Simulation summary

* Sc3S4 (C2/m): r2SCAN CIELAB lightness L* 48, colour parameter a* -1, b* -12, metric chroma C*ab 12
* Tl2NpBr2Cl4 (C2/m): r2SCAN+U spin splitting between the valence band edges 0.35 eV, fully spin-polarised energy range at the bottom of the conduction band 0.71 eV
* Zr2Fe3Ga (P63/mmc): r2SCAN bulk modulus B 134 GPa
* amorphous Si51B27Na22 oxide: r2SCAN (remark: a learned potential made the glass) static k value 4.81
* GaB3N2P2 (Imm2): SOGGA electron effective mass 0.55 mₑ
* Ba3In2O6 (I4/mmm): r2SCAN + SOC intrinsic carrier conc. (T = 900 K) 2.1e+16 cm⁻³
* NaHfO(PO4) (C2/c): r2SCAN average Bader volume of Na 8.8 Å^3, average Bader volume of Hf 10.0 Å^3, average Bader volume of P 2.8 Å^3, average Bader volume of O 15.9 Å^3
* ordered Rb0.5K0.5SnAs (P3m1): r2SCAN+rVV10 electron effective mass 0.12 mₑ
* YZrIrO6 (P-31c): r2SCAN shifted to the HSE06 gap calculated absorption onset energy minus bandgap 0.01 eV, direct-transition absorption onset at α = 10 × 10⁴ cm⁻¹ 1.61 eV, direct contribution to the absorption coefficient at 589 nm 15 per μm, theoretical maximum power conversion efficiency of a 0.5 μm thick solar cell from direct absorption 29.6 %
* L21 Ru2FeSn(311) surface: r2SCAN work function φ 4.30 eV
* Cs2PbBr4 (C2/m), -2% biaxial strain in the (010) plane: r2SCAN (remark: without LO-TO splitting) top zone-centre optical mode 130 1/cm
* Ho3CuSiS7 (P6_3), T = 300 K: r2SCAN median mean free path of heat-carrying phonons 56 nm, median group velocity of heat-carrying phonons 2.4 km s⁻¹, median phonon scattering time for heat-carrying modes 15 ps
* Heusler Fe2VGe: r2SCAN imaginary part of the interband dielectric function at 3 eV 22, imaginary part of the interband dielectric function at 5 eV 10
* CuP2Se (Pbca), N on Se's site: HSE06 (0/−1) defect level above the top of the valence band 0.64 eV, (0/−1) defect level below the bottom of the conduction band 0.82 eV
* Cs4Ag2CuAuTe4 (Imm2): MS-B86bl V/N 37.8 Å^3/atom
* Y3ScIr4 (P4/mmm): r2SCAN+SOC average DOS within approximately ±0.2 eV of the Fermi level 0.295 states/eV per atom
* Ba4Cu3SnO9 (Pm-3n): r2SCAN+U EFG tensor eigenvalue Vzz for Ba -11.3 ×10²¹ V/m², asymmetry parameter of the electric field gradient at Ba 0.01, magnitude of e²qQ/h at the Ba site 64.5 MHz, highest zero-field quadrupole resonance frequency of the Ba nuclei 32.2 MHz, EFG tensor eigenvalue Vzz for Cu -3.66 ×10²¹ V/m², asymmetry parameter of the electric field gradient at Cu 0.22
* K3Lu(PO4)2 (P21/m), at 300 K: r2SCAN median group velocity of heat-carrying phonons 2.5 km s⁻¹, median phonon scattering time for heat-carrying modes 3.7 ps
* Cr2Ge2O7 (C2/m): r2SCAN+U shear modulus μ 69.0 GPa, Young's modulus of elasticity 183 GPa, transverse contraction ratio 0.33, mass density 4.78 g/cm3, bulk modulus 174 GPa, universal anisotropic index 0.53
* Al4TiGeO10 (Amm2), point defect Si_{Al} (site 2 of 2), x_Si = 8.33%: DD-RSH-CAM calculated electronic gap between occupied and empty levels 3.751 eV, cell spin magnetic moment 1 μB, largest local spin magnetic moment μ_spin 0.734 μB
* EuVF6 (R-3): r2SCAN+U average partial charge on europium by Bader partitioning 2.20 e, average partial charge on vanadium by Bader partitioning 2.25 e, average partial charge on fluorine by Bader partitioning -0.74 e
* Rb3NpO4 (P2/c): r2SCAN+U average Bader volume of Rb 25.9 Å^3, average Bader volume of Np 16.0 Å^3, average Bader volume of O 16.7 Å^3
* Cd3Mn2Te5 (I-4m2): HSE06 calculated E_gap 2.27 eV
* LaIr3 (R-3m): r2SCAN mass density 16.02 g/cm3, E_compound − E_competing phases 4 meV/atom, crystal binding energy relative to isolated atoms 6.91 eV per atom, DOS(EF) 0.81 per eV per atom